Calculated properties

compound & symmetry & system & functional & remark & result \\
\hline
C4H5DyN2O7S & P21/c, no. 14 & - & r²SCAN+rVV10 & - & electrons per atom (filled shells, Dy 5d) 1.2; band centre from the valence band top (filled shells, Dy 5d) -4.50 eV; electrons per atom (filled shells, C 2p) 2.4; band centre from the valence band top (filled shells, C 2p) -5.52 eV; electrons per atom (filled shells, O 2p) 4.8; band centre from the valence band top (filled shells, O 2p) -3.74 eV \\
SnY6Ge2S3 & C2/m, no. 12 & - & HSE06 & - & calculated band gap 0.00 eV \\
Pb5SiO8 & P-1, no. 2 & - & rev-vdW-DF2 & - & median energy of the optical transitions 4.825 eV \\
In2Nb3TaC2 & P3m1, no. 156 & - & r2SCAN & - & elastic constant (C11) 307 GPa; elastic constant (C12) 81.4 GPa; elastic constant (C13) 122 GPa; elastic constant (C33) 293 GPa; elastic constant (C44) 114 GPa; elastic constant (C14) 0.1 GPa \\
InZn2Ba2 & C2/m, no. 12 & - & r2SCAN & - & reflectance (450 nm) 53 %; reflectance (550 nm) 52 %; reflectance (633 nm) 51 %; reflectance (650 nm) 50 % \\
Al3Pd12Mo & P4/mmm, no. 123 & - & r2SCAN & - & net moment 0.04 μB per atom \\
BiPd8P2 & C2/m, no. 12 & - & r2SCAN & - & absorption of a small sphere in water (400 to 700 nm) 20 μm²/μm³; absorption of a small sphere in water (700 to 1350 nm) 5.7 μm²/μm³ \\
Mg(H2PO4)2·2H2O & P21/c, no. 14 & - & r²SCAN+rVV10 & - & electrons per atom (filled shells, H 1s) 0.4; band centre from the valence band top (filled shells, H 1s) -6.85 eV; electrons per atom (filled shells, P 3p) 1.1; band centre from the valence band top (filled shells, P 3p) -5.11 eV; electrons per atom (filled shells, O 2p) 5.1; band centre from the valence band top (filled shells, O 2p) -2.98 eV \\
CuNi2TeO6 & P1 & at 600 K & r²SCAN+U & - & lattice thermal conductivity 4.0 W/(m K); isotopically pure lattice thermal conductivity 4.0 W/(m K); lattice thermal conductivity in 100 nm grains 3.0 W/(m K); lattice thermal diffusivity 1.1 mm²/s; isochoric heat capacity 3.65 MJ/(m³ K); heat capacity weighted anharmonic linewidth percent of frequency 3.8 \\
Bi2Pd9Te & P4/mmm, no. 123 & - & r2SCAN & - & unscreened plasma energy of free electrons 3.52 eV; lowest plasmon 13.47 eV; plasmonic quality −ε1/ε2 at 633 nm 0.14; sunlight absorbed by an opaque piece 39 %; daylight through a 10 nm film 16 %; width of hyperbolic range 0.00 eV \\
C12H12Br2N4O3 & P21, no. 4 & - & r²SCAN+SOC & - & r2SCAN gap with the coupling 3.61 eV \\
GaCoSb2 & P212121, no. 19 & - & r²SCAN+rVV10 & - & volume 21.5 Å³ per atom \\
Ru2La3 & R-3c, no. 167 & neutral Ar at an interstitial site, 30 atoms per supercell & r2SCAN & doubtful: the cells may differ in a second way, such as a distortion that only some of them made, so their differences needn't come from the stated change & largest shift of a host atom 0.438 Å \\
Mg2TiO5B & Pbam, no. 55 & - & r²SCAN+U & - & energy above hull 0.0 meV/atom; density 3.54 g/cm³ \\
Ni4FeCo3 & Cm, no. 8 & - & PET-OMat-S (machine-learned potential) & - & lowest optical phonon at the zone centre (negative if imaginary) 98.84 cm⁻¹ \\
Ir2GdSi2 & P4/nmm, no. 129 & - & PBEsol & - & resistivity at 300 K 46.0 μΩ cm \\
Cu2CrSe4 & I-42m & - & r²SCAN+rVV10 & - & volume 21.8 Å³ per atom \\
Ba5SbP2 & I4/mcm & - & HSE06 & - & calculated least direct gap 0.25 eV \\
FeTi6Te2 & P-62m, no. 189 & - & r2SCAN & - & reflectance (450 nm) 52 %; reflectance (550 nm) 50 %; reflectance (633 nm) 54 %; reflectance (650 nm) 54 % \\
V5NbHf2S12 & P1, no. 1 & under biaxial strain of +2.4% in the (001) plane & r2SCAN & - & volume 20.6 Å³ per atom \\
As6O4Se5 & Pmn21, no. 31 & - & r²SCAN+rVV10 & - & shear modulus 6 GPa; Young's modulus 17 GPa \\
Cs3Lu2Cl9 & R-3c & - & r²SCAN+rVV10 & - & bulk modulus 18 GPa \\
InGaP2(001)–LaGe interface & - & - & r²SCAN with HSE06 band edges & this method failed its lab check & hole barrier 1.64 eV \\
Cu4BaAs2 & R-3m, no. 166 & (10-10) surface, 6.0 Å thick & HISS & doubtful: it includes the strain energy of another functional's geometry & surface energy 0.99 J/m² \\
PtBaP & P21/c, no. 14 & - & r²SCAN+rVV10 & - & interband onset 0.46 eV; sunlight absorbed by an opaque piece 57 %; daylight through a 10 nm film 38 %; width of hyperbolic range 0.00 eV; mean interband ε2 from 800 to 2500 nm 13 \\
Pm-3m Ti3AlC(100)/P4/nmm BaHCl(001) stack & - & - & r²SCAN+rVV10 & this method failed a lab check: work of separation & work of separation 1.05 J/m² \\
RuLi3O4 & P2/c, no. 13 & - & r2SCAN & - & electrons per atom (filled shells, Ru 4d) 5.6; band centre from the valence band top (filled shells, Ru 4d) -4.17 eV; electrons per atom (filled shells, O 2p) 5.0; band centre from the valence band top (filled shells, O 2p) -2.99 eV \\
Fm-3m Cu(111) on R-3m TlErS2(0001) & - & - & r²SCAN+rVV10 & - & shortest distance across 2.65 Å; interface dipole 1.21 eV \\
C2H6N8O3Pb & P21/c, no. 14 & - & r²SCAN+rVV10 & - & elastic constant (C44) 14.5 GPa; elastic constant (C55) 15.5 GPa; elastic constant (C66) 5.9 GPa; elastic constant (C15) -4.3 GPa; elastic constant (C25) -11.5 GPa; elastic constant (C35) -21.5 GPa \\
Np3InK4S8 & R-3m, no. 166 & - & r²SCAN+rVV10 & - & states at Fermi level with spin-orbit coupling 0.24 per eV per atom \\
Rh2Ca2Sr3 & C2/m, no. 12 & - & r2SCAN & - & elastic constant (C11) 36.8 GPa; elastic constant (C12) 21.9 GPa; elastic constant (C13) 13.4 GPa; elastic constant (C22) 55.9 GPa; elastic constant (C23) 17.9 GPa; elastic constant (C33) 46.6 GPa \\
Ag(111)/NiGe(111) interface & - & - & r²SCAN+rVV10 & - & work of separation 1.98 J/m²; work of adhesion (at most twice the metal's surface energy) 1.98 J/m²; contact angle 53 degrees; spacing 2.10 Å \\